Simulation summary

formula, symmetry, method, result
Ca7Sn3N2, #65, DFT (r2SCAN), unit cell volume (24 atoms) 577.0 Å³
V10Sn3Si3, P-62m, DFT-PBEsol, volume of the conventional unit cell 234.9 Å³; number of formula units Z 1
Cd2AsI, #26, HSE06+D3, unit-cell volume 254.4 Å³; number of atoms in the cell 8
Mo2Ru3Ni, #187, PET-OMat-S (machine-learned potential), unit cell volume (Z = 1) 84.26 Å³
HgZn3Be8Se12, Cm, r²SCANh, unit-cell volume 928.8 Å³; number of formula units Z 2
geikielite (MgTiO3), #148, DFT (r2SCAN), "cell volume (hexagonal axes, 30 atoms) 306.0 Å³"
CsBeVO4, F-43m, DFT (r2SCAN), unit-cell volume (Z = 4) 459.8 Å³
W3Si5Ge, #5, DFT-PBEsol, unit cell volume 244.2 Å³; number of atoms in the cell 18
pyrite-type SnO2, Pa-3, DFT-PBEsol, cell volume V (12 atoms) 140.0 Å³
MgHgS2, R3m, r²SCAN+rVV10, "conventional cell volume (hexagonal axes, 12 atoms) 288.3 Å³"
Zn2SnGeO6, #146, rigid-ion Morse (force field), volume of the unit cell (hexagonal axes) 313.5 Å³; number of atoms in the cell 30
YSc2Se3, #71, DFT (r2SCAN), volume of the unit cell 259.1 Å³; number of atoms in the cell 12
CdHg2ZnS4, P3m1, Stillinger-Weber (force field), volume of the unit cell 188.7 Å³; number of formula units Z 1
Hf2SnSiO8, #119, SevenNet-l3i5 (machine-learned potential), cell volume 292.6 Å³; number of formula units Z 2
CsRb3Cd2Ge2, #6, DFT (r2SCAN), volume of the conventional unit cell 308.1 Å³; number of atoms in the cell 8
GdB6, #221, MACE-MPA-0 (machine-learned potential), unit cell volume 69.74 Å³; number of atoms in the cell 7